formula	space group	functional	phonon-limited resistivity at 300 K along the best direction in r2SCAN [μΩ cm]	ratio of the highest to the lowest resistivity by direction in r2SCAN	phonon-limited resistivity at 77 K by Ziman's formula in r2SCAN [μΩ cm]	rise of the phonon-limited resistivity with temperature at 300 K in r2SCAN [% per K]	Drude lifetime of the electrons at 300 K in r2SCAN [fs]	plasma energy in r2SCAN [eV]
Cu<sub>2</sub>Ca<sub>2</sub>Si<sub>3</sub>	Cmcm, orthorhombic	r2SCAN meta-GGA	18.01	2.47	3.97	0.373	13.2	3.67